Calculated properties

cubic Co3 Mn1 (space group Fm-3m, #225) was studied in r²SCAN, where its unit-cell volume (Z = 4) equals 184.2 Å³.

Mn2Fe3Pd (space group C2/m) was studied in MACE-MPA-0 (machine-learned potential), where its unit-cell volume equals 148.2 Å³ and its number of formula units Z equals 2.

GaAlAsSb (space group P3m1) was studied in GGA-PBEsol, where its unit-cell volume equals 309.7 Å³ and its number of formula units Z equals 3.

Within r²SCAN, Mg12Zn3AlSe16 (space group R3m) is found to have a unit-cell volume (hexagonal axes, Z = 6) of 4902 Å³ and a volume per atom of 25.53 Å³.